DFT results

## Au3Ag2In3 in P63/mcm
r2SCAN meta-GGA results
volume of the unit cell (Z = 2): 328.5 Å³

## Ti2W3 in Fmmm
r2SCAN meta-GGA results
cell volume (Z = 4): 319.7 Å³
volume per atom: 15.98 Å³

## NbOS in Cmmm
SevenNet-0 (machine-learned potential) results
cell volume V (12 atoms): 189.3 Å³

## Li8Ag32IF39 in P4
r2SCAN meta-GGA results
unit cell volume (Z = 1): 1074 Å³